First-principles data

GFN1-xTB (tight binding) run on GeSn₃ in Cmme, #67 finished: cell volume = 519.0 Å³, number of formula units Z = 4, volume per atom = 32.44 Å³
DFT (r2SCAN) run on CrAg8 in I4/mmm finished: cell volume = 309.8 Å³, number of atoms in the cell = 18, volume per atom = 17.21 Å³
r²SCAN+rVV10 run on Ba2Cd2Bi3 in C2/m finished: cell volume (28 atoms) = 994.8 Å³
PET-OMAD-S (machine-learned potential) run on Pd3In2Sn3 in R-3m finished: cell volume (hexagonal axes) = 479.2 Å³, number of atoms in the cell = 24